Calculated properties

With r2SCAN+rVV10, we obtain for monoclinic In$_3$Ga$_2$Bi$_2$ [C2/m] an energy above the hull (EAH) of 86 meV atom⁻¹, an E$_{coh}$ of 2.66 eV atom⁻¹, a N(E$_F$) of 0.41 per eV per atom, a band value of the electronic specific heat coefficient of 6.79 mJ/(mol K²), a mass density of 7.79 g/cm³ and a DFT+SOC formation energy of 0.068 eV atom⁻¹. Calculations on tetragonal LaPtCuSn$_2$ [P4/nmm] with r2SCAN meta-GGA yield an energy above the hull (EAH) of 1 meV atom⁻¹, an E$_{coh}$ of 4.77 eV atom⁻¹, a N(E$_F$) of 0.39 per eV per atom, a band value of the electronic specific heat coefficient of 4.60 mJ/(mol K²), a mass density of 9.51 g/cm³ and a DFT+SOC formation energy of -0.758 eV atom⁻¹. Calculations on orthorhombic VNi$_5$Ir$_6$ [Immm] with r2SCAN meta-GGA yield an energy above the hull (EAH) of 83 meV atom⁻¹, an E$_{coh}$ of 6.00 eV atom⁻¹, a N(E$_F$) of 0.93 per eV per atom, a band value of the electronic specific heat coefficient of 26.3 mJ/(mol K²), a mass density of 16.43 g/cm³ and a DFT+SOC formation energy of -0.123 eV atom⁻¹. With r2SCAN meta-GGA, we obtain for orthorhombic Mg$_8$AuSn$_2$ [Immm] an energy above the hull (EAH) of 86 meV atom⁻¹, an E$_{coh}$ of 2.36 eV atom⁻¹, a N(E$_F$) of 0.24 per eV per atom, a band value of the electronic specific heat coefficient of 6.3 mJ/(mol K²), a mass density of 4.34 g/cm³ and a DFT+SOC formation energy of -0.221 eV atom⁻¹. Calculations on orthorhombic MnTaTe$_2$ [Cmce] with r2SCAN+rVV10 yield an energy above the hull (EAH) of 145 meV atom⁻¹, an E$_{coh}$ of 4.53 eV atom⁻¹, a N(E$_F$) of 0.32 per eV per atom, a band value of the electronic specific heat coefficient of 3.00 mJ/(mol K²), a mass density of 8.44 g/cm³ and a DFT+SOC formation energy of -0.323 eV atom⁻¹. With r2SCAN+U+rVV10, we obtain for Tl3Cu2PdBr8 [P-3m1] an energy above the hull (EAH) of 66 meV atom⁻¹, a N(E$_F$) of 0.25 per eV per atom, a band value of the electronic specific heat coefficient of 8.3 mJ/(mol K²), a mass density of 6.03 g/cm³ and a DFT+SOC formation energy of -0.568 eV atom⁻¹. With r2SCAN meta-GGA, we obtain for rhombohedral Mg$_2$Pt$_3$Si [R$\bar{3}$m] an energy above the hull (EAH) of 0.0 meV atom⁻¹, an E$_{coh}$ of 5.06 eV atom⁻¹, a N(E$_F$) of 0.24 per eV per atom, a band value of the electronic specific heat coefficient of 3.42 mJ/(mol K²), a mass density of 11.44 g/cm³ and a DFT+SOC formation energy of -0.847 eV atom⁻¹. Calculations on orthorhombic Ba$_3$In$_3$Al$_2$ [Cmcm] with r2SCAN meta-GGA yield an energy above the hull (EAH) of 18 meV atom⁻¹, an E$_{coh}$ of 3.05 eV atom⁻¹, a N(E$_F$) of 0.41 per eV per atom, a band value of the electronic specific heat coefficient of 7.76 mJ/(mol K²) and a mass density of 5.11 g/cm³. Calculations on triclinic RbCeCuBr$_6$ [P$\bar{1}$] with r2SCAN+rVV10 yield an energy above the hull (EAH) of 83 meV atom⁻¹, an E$_{coh}$ of 3.52 eV atom⁻¹, a N(E$_F$) of 1.06 per eV per atom, a band value of the electronic specific heat coefficient of 22.41 mJ/(mol K²) and a mass density of 3.97 g/cm³. With r2SCAN+rVV10, we obtain for monoclinic Ba$_4$PoSeI$_2$ [P2/m] an energy above the hull (EAH) of 12 meV atom⁻¹, an E$_{coh}$ of 3.98 eV atom⁻¹, a N(E$_F$) of 0.48 per eV per atom, a band value of the electronic specific heat coefficient of 9.04 mJ/(mol K²), a mass density of 5.50 g/cm³ and a DFT+SOC formation energy of -1.833 eV atom⁻¹. Calculations on D023 ZrAl$_3$ [I4/mmm] with r2SCAN meta-GGA yield an energy above the hull (EAH) of 0.0 meV atom⁻¹, an E$_{coh}$ of 4.64 eV atom⁻¹, a N(E$_F$) of 0.24 per eV per atom, a band value of the electronic specific heat coefficient of 2.28 mJ/(mol K²) and a mass density of 4.15 g/cm³. As measured, it has a Sommerfeld coefficient of 2.7 mJ/(mol K²) (tetragonal) and a density of 4.1 g/cm³ (tetragonal). With r2SCAN meta-GGA, we obtain for monoclinic Sc$_6$BiSb$_3$As$_2$ [C2/m] an energy above the hull (EAH) of 32 meV atom⁻¹, an E$_{coh}$ of 4.52 eV atom⁻¹, a N(E$_F$) of 0.16 per eV per atom, a band value of the electronic specific heat coefficient of 4.4 mJ/(mol K²), a mass density of 5.73 g/cm³ and a DFT+SOC formation energy of -1.202 eV atom⁻¹. Calculations on orthorhombic SrPtCu [Imma] with r2SCAN meta-GGA yield an energy above the hull (EAH) of 52 meV atom⁻¹, an E$_{coh}$ of 4.34 eV atom⁻¹, a N(E$_F$) of 0.24 per eV per atom, a band value of the electronic specific heat coefficient of 1.71 mJ/(mol K²), a mass density of 10.04 g/cm³ and a DFT+SOC formation energy of -0.529 eV atom⁻¹. Calculations on MgTi5Co6 [Immm] with r2SCAN meta-GGA yield an energy above the hull (EAH) of 0.0 meV atom⁻¹, an E$_{coh}$ of 4.80 eV atom⁻¹, a N(E$_F$) of 0.35 per eV per atom, a band value of the electronic specific heat coefficient of 9.8 mJ/(mol K²) and a mass density of 6.41 g/cm³. With r2SCAN meta-GGA, we obtain for orthorhombic Ti$_3$PdZn$_2$ [Pmmm] an energy above the hull (EAH) of 26 meV atom⁻¹, an E$_{coh}$ of 3.87 eV atom⁻¹, a N(E$_F$) of 0.63 per eV per atom, a band value of the electronic specific heat coefficient of 8.88 mJ/(mol K²) and a mass density of 6.85 g/cm³. Calculations on PtAu2 [C2/m] with r2SCAN meta-GGA yield an energy above the hull (EAH) of 26 meV atom⁻¹, an E$_{coh}$ of 4.15 eV atom⁻¹, a N(E$_F$) of 0.47 per eV per atom, a band value of the electronic specific heat coefficient of 3.30 mJ/(mol K²), a mass density of 19.48 g/cm³ and a DFT+SOC formation energy of 0.019 eV atom⁻¹. With r2SCAN meta-GGA, we obtain for orthorhombic Mn$_2$Ru [Cmcm] an energy above the hull (EAH) of 15 meV atom⁻¹, an E$_{coh}$ of 4.38 eV atom⁻¹, a N(E$_F$) of 0.37 per eV per atom, a band value of the electronic specific heat coefficient of 2.64 mJ/(mol K²) and a mass density of 8.49 g/cm³. Calculations on tetragonal Hf$_2$GaBi$_3$ [P$\bar{4}$m2] with r2SCAN meta-GGA yield an energy above the hull (EAH) of 85 meV atom⁻¹, an E$_{coh}$ of 3.94 eV atom⁻¹, a N(E$_F$) of 0.41 per eV per atom, a band value of the electronic specific heat coefficient of 5.76 mJ/(mol K²), a mass density of 12.11 g/cm³ and a DFT+SOC formation energy of -0.190 eV atom⁻¹. With r2SCAN meta-GGA, we obtain for Ni8Si [I4/mmm] an energy above the hull (EAH) of 27 meV atom⁻¹, an E$_{coh}$ of 4.82 eV atom⁻¹, a N(E$_F$) of 0.82 per eV per atom, a band value of the electronic specific heat coefficient of 17.37 mJ/(mol K²) and a mass density of 8.77 g/cm³. Calculations on tetragonal Fe$_4$CoAl [P4/mmm] with r2SCAN meta-GGA yield an energy above the hull (EAH) of 74 meV atom⁻¹, an E$_{coh}$ of 4.63 eV atom⁻¹, a N(E$_F$) of 0.59 per eV per atom, a band value of the electronic specific heat coefficient of 8.28 mJ/(mol K²) and a mass density of 7.21 g/cm³. Calculations on monoclinic Tb$_2$Mo$_3$Si$_4$ [P2$_1$/c] with r2SCAN meta-GGA yield an energy above the hull (EAH) of 0.0 meV atom⁻¹, a N(E$_F$) of 0.34 per eV per atom, a band value of the electronic specific heat coefficient of 7.11 mJ/(mol K²) and a mass density of 7.88 g/cm³. With r2SCAN+rVV10, we obtain for rhombohedral Y$_8$AuGe$_3$Te$_4$ [R$\bar{3}$m] an energy above the hull (EAH) of 51 meV atom⁻¹, an E$_{coh}$ of 5.15 eV atom⁻¹, a N(E$_F$) of 0.46 per eV per atom, a band value of the electronic specific heat coefficient of 17.4 mJ/(mol K²), a mass density of 6.21 g/cm³ and a DFT+SOC formation energy of -1.358 eV atom⁻¹. Calculations on Sc4FeCo3 [I4/mmm] with r2SCAN meta-GGA yield an energy above the hull (EAH) of 78 meV atom⁻¹, an E$_{coh}$ of 4.55 eV atom⁻¹, a N(E$_F$) of 0.33 per eV per atom, a band value of the electronic specific heat coefficient of 6.32 mJ/(mol K²) and a mass density of 5.43 g/cm³. Calculations on trigonal Rb$_3$Ag$_2$PbCl$_9$ [P$\bar{3}$m1] with r2SCAN+rVV10 yield an energy above the hull (EAH) of 37 meV atom⁻¹, an E$_{coh}$ of 3.06 eV atom⁻¹, a N(E$_F$) of 0.35 per eV per atom, a band value of the electronic specific heat coefficient of 12.2 mJ/(mol K²), a mass density of 3.92 g/cm³ and a DFT+SOC formation energy of -1.462 eV atom⁻¹.